Simulation summary

r2SCAN+U gives Na2MoF6 in P4_2/mnm, No. 136 a shortest Mo–F distance of 1.95 angstrom and a shortest Na–F distance of 2.24 angstrom.
r²SCAN predicts that Dy3Cu4Si4 in Immm has a Si–Si nearest-neighbor distance of 2.40 angstrom, a shortest Cu–Si distance of 2.44 angstrom, a shortest Dy–Si distance of 2.91 angstrom and a shortest Dy–Cu distance of 2.93 angstrom.
r²SCAN predicts that PdGeSe in P2_1/c, No. 14 has a shortest Ge–Se distance of 2.46 angstrom and a shortest Pd–Ge distance of 2.46 angstrom.
r²SCAN predicts that Al7S10 in R32, No. 155 has a shortest Al–S distance of 2.19 angstrom.
r²SCAN predicts that Sc8CO3S3 in R-3m has a shortest Sc–O distance of 2.25 angstrom, a shortest Sc–C distance of 2.27 angstrom and a shortest Sc–S distance of 2.54 angstrom.
r²SCAN predicts that La3PtAg in P-1 has an Ag–Ag nearest-neighbor distance of 2.90 angstrom and a shortest La–Pt distance of 2.93 angstrom.
r²SCAN predicts that CaScNi2Ga in Imm2 has a shortest Ni–Ga distance of 2.43 angstrom, a shortest Ca–Ni distance of 2.79 angstrom and a shortest Sc–Ni distance of 2.80 angstrom.
r2SCAN+rVV10 gives BaCuSb3 in Cmcm a shortest Cu–Sb distance of 2.63 angstrom and a shortest Ba–Sb distance of 3.52 angstrom.
r2SCAN+rVV10 gives Ra2ThS6 in P4_2/nmc, No. 137 a S–S nearest-neighbor distance of 2.09 angstrom, a shortest Th–S distance of 2.81 angstrom and a shortest Ra–S distance of 3.33 angstrom.
r²SCAN gives GaTiV3Se8 in R3m, No. 160 a shortest Ga–Se distance of 2.42 angstrom, a shortest Ti–Se distance of 2.45 angstrom and a shortest V–Se distance of 2.45 angstrom.
r2SCAN+rVV10 gives Cs4Ce3YS8 in R-3m, No. 166 a shortest Y–S distance of 2.80 angstrom, a shortest Ce–S distance of 2.86 angstrom and a shortest Cs–S distance of 3.48 angstrom.
r2SCAN+rVV10 predicts that RbUH2Br8 in P-1 has a shortest H–Br distance of 1.44 angstrom, a shortest U–Br distance of 2.67 angstrom and a shortest Rb–Br distance of 3.38 angstrom.
r2SCAN+rVV10 gives CsMnP2S7 in C2, No. 5 a shortest P–S distance of 2.00 angstrom, a shortest Mn–S distance of 2.37 angstrom and a shortest Cs–S distance of 3.48 angstrom.
r²SCAN predicts that Sr6PtAg2 in P2_1/c, No. 14 has a shortest Sr–Pt distance of 2.94 angstrom and a shortest Sr–Ag distance of 3.27 angstrom.
r²SCAN predicts that Y4AgS2 in Cmcm has a shortest Y–S distance of 2.71 angstrom and a shortest Y–Ag distance of 2.97 angstrom.
r2SCAN+rVV10 gives Tl2HgI2F2 in C2/m, No. 12 a shortest Hg–F distance of 2.42 angstrom, a shortest Tl–F distance of 2.54 angstrom and a shortest Hg–I distance of 2.95 angstrom.
r²SCAN predicts that Co2Ni4Pd3 in C2/m, No. 12 has a Ni–Ni nearest-neighbor distance of 2.45 angstrom, a shortest Co–Ni distance of 2.47 angstrom, a shortest Co–Pd distance of 2.51 angstrom and a Pd–Pd nearest-neighbor distance of 2.59 angstrom.
r2SCAN+U gives SrMg30CoO32 in P4/mmm, No. 123 a shortest Mg–O distance of 1.95 angstrom, a shortest Co–O distance of 1.96 angstrom and a shortest Sr–O distance of 2.29 angstrom.
r²SCAN predicts that ordered BaMg0.5Zn0.5 in Fm-3m, No. 225 has a shortest Ba–Mg distance of 3.67 angstrom and a shortest Ba–Zn distance of 3.67 angstrom.
r²SCAN predicts that LaCoIrGe2 in I-4m2, No. 119 has a shortest Co–Ge distance of 2.43 angstrom, a shortest Ir–Ge distance of 2.43 angstrom and a shortest La–Ge distance of 3.28 angstrom.
r²SCAN predicts that KCdZn2(BO3)2F in P-31c, No. 163 has a shortest B–O distance of 1.38 angstrom, a shortest Zn–O distance of 1.92 angstrom, a shortest Zn–F distance of 2.01 angstrom, a shortest Cd–O distance of 2.30 angstrom and a shortest K–F distance of 2.90 angstrom.
r2SCAN+rVV10 predicts that Ba4AsO in Cm, No. 8 has a shortest Ba–O distance of 2.41 angstrom and a shortest Ba–As distance of 3.16 angstrom.
r2SCAN+rVV10 predicts that Ag2HfTe3 in C2/m, No. 12 has a shortest Ag–Te distance of 2.75 angstrom and a shortest Hf–Te distance of 2.78 angstrom.
r2SCAN+rVV10 predicts that Ba2YGaS5 in Cmc2_1, No. 36 has a shortest Ga–S distance of 2.22 angstrom, a shortest Y–S distance of 2.62 angstrom and a shortest Ba–S distance of 3.10 angstrom.
r²SCAN predicts that Pd4Pt3Zn2 in C2/m, No. 12 has a shortest Pd–Zn distance of 2.66 angstrom, a shortest Pt–Zn distance of 2.68 angstrom and a Pt–Pt nearest-neighbor distance of 2.70 angstrom.
r²SCAN gives BaCeGeO5 in C2/c, No. 15 a shortest Ge–O distance of 1.77 angstrom, a shortest Ce–O distance of 2.11 angstrom and a shortest Ba–O distance of 2.59 angstrom.
r²SCAN gives LiInMo2O8 in P21/c a shortest Mo–O distance of 1.71 angstrom, a shortest Li–O distance of 1.97 angstrom and a shortest In–O distance of 2.11 angstrom.
r²SCAN gives CaAgSb in P-62m, No. 189 a shortest Ag–Sb distance of 2.89 angstrom and a shortest Ca–Sb distance of 3.16 angstrom.
r2SCAN+rVV10 gives RbMo2O2F9 in P2/c, No. 13 a shortest Mo–O distance of 1.66 angstrom, a shortest Mo–F distance of 1.86 angstrom and a shortest Rb–F distance of 2.86 angstrom.
r2SCAN+rVV10 predicts that Ba3Ga2Sb4 in C2/c, No. 15 has a shortest Ga–Sb distance of 2.68 angstrom and a shortest Ba–Sb distance of 3.42 angstrom.
r2SCAN+rVV10 gives Rb4PbP2Se8 in Ibam, No. 72 a shortest P–Se distance of 2.20 angstrom, a shortest Pb–Se distance of 3.19 angstrom and a shortest Rb–Se distance of 3.31 angstrom.
r²SCAN gives CaMgGe in Pnma, No. 62 a shortest Mg–Ge distance of 2.75 angstrom and a shortest Ca–Ge distance of 3.09 angstrom.